CdNaO2Rb, (001)-oriented film, thickness ≈ 7 Å, indices referred to the ordered cell, Tl substituted for the outermost Rb by DFT-PBEsol -> electron affinity (EA) 2.52 eV
HgSe2Sn, 2D form, bilayer, parallel stacking, Se over Sn by r2SCAN+D3(BJ) (remark: doubtful) -> electron affinity (EA) 4.23 eV
rock-salt yttrium(III) nitride, (100) face, outermost layer YN, subsurface YN, from the bulk band edges by DFT-r2SCAN -> surface electron affinity (EA) 2.83 eV
Ag2Cu3F8 (space group No. 12), (110) face, 15.3 Å slab by DFT-r2SCAN (remark: doubtful: the cells may differ in a second way, such as a distortion that only some of them made, so their differences needn't come from the stated change) -> surface electron affinity (EA) 5.78 eV
Hf3S3Se2Te, neutral S on the Se site in a sheet, 36 atoms per supercell by DFT-PBEsol -> electron affinity (EA) 4.96 eV
AgF6Pt (space group No. 2), (10-1) face, outermost layer a half layer of F, subsurface F, from the bulk band edges by DFT-HSE06 -> surface electron affinity (EA) 7.59 eV
AgCaF3 (space group No. 62), (010) face, outermost layer a half layer of AgF, subsurface F, from the bulk band edges by DFT-r2SCAN -> surface electron affinity (EA) 4.03 eV
LaP7 (space group No. 14), (010) face, outermost layer P, subsurface P, P and La, from the bulk band edges by DFT-r2SCAN -> surface electron affinity (EA) 3.93 eV
2H-zinc monosulfide, (10-10) face, outermost layer ZnS, subsurface ZnS, from the bulk band edges by DFT-HSE06 -> surface electron affinity (EA) 3.35 eV [expt.: ZnS (cubic, F-43m): surface electron affinity 3.9 eV (298 K)]
Ba3MnNb2O9 (barium manganese niobate) (space group No. 164), (0001) face, outermost layer a half layer of Mn, subsurface Ba, from the bulk band edges by r2SCAN+U -> surface electron affinity (EA) 1.08 eV
CrF4 (chromium(IV) fluoride) (space group No. 15), (100) face, outermost layer F, subsurface F and CrF, from the bulk band edges by r2SCAN+U+rVV10 -> surface electron affinity (EA) 8.07 eV
PSe (space group No. 14), (100) face, outermost layer Se, subsurface 2 P, from the bulk band edges by r2SCAN+rVV10 -> surface electron affinity (EA) 3.62 eV